formula & symmetry & theory & result \\
\hline
Ag$_2$Al & #63 & PET-OMAD-S (machine-learned potential) & unit cell volume (Z = 4) 192.3 Å³ \\
CoPtFe & #44 & DFT (PBEsol) & unit cell volume (6 atoms) 74.69 Å³ \\
LiAg$_2$Ge & #225 & PET-OMAD-S (machine-learned potential) & unit cell volume 249.4 Å³; number of atoms in the cell 16 \\
ordered Cd$_{0.2}$Zn$_{0.8}$S & #160 & SevenNet-l3i5+D3(BJ) (machine-learned potential) & unit cell volume (hexagonal axes, 30 atoms) 616.7 Å³; volume per atom 20.56 Å³ \\
Cr$_2$Rh$_2$O$_7$ & #227 & PBE+U & unit cell volume 885.3 Å³; number of atoms in the cell 88; volume per atom 10.06 Å³ \\
K$_2$AgSb & #63 & B3PW91 & unit cell volume (Z = 4) 566.5 Å³ \\
Cu$_3$Al & #139 & DFT (r2SCAN) & unit cell volume (8 atoms) 96.40 Å³ \\
CaHgSb & #189 & MACE-MPA-0 (machine-learned potential) & unit cell volume (Z = 3) 259.6 Å³; volume per atom 28.84 Å³ \\
Pd$_{13}$Ge$_2$ & #12 & DFT (r2SCAN) & unit cell volume 444.0 Å³; number of formula units Z 2 \\
ZrFeRhTl & F-43m & DFT (PBEsol) & unit cell volume 256.8 Å³; number of atoms in the cell 16 \\
CSe2 & Pa-3 & optB88-vdW & unit cell volume (Z = 4) 356.0 Å³ \\
BaSrFeH$_6$ & #216 & DFT (PBEsol) & unit cell volume (36 atoms) 437.9 Å³ \\